DFT results

Within r2SCAN, monoclinic Ac1 Na2 Sc1 Se4 (space group P2/m) is found to have an average of the 6 shortest interatomic distances from the Sc site of 2.806 Å.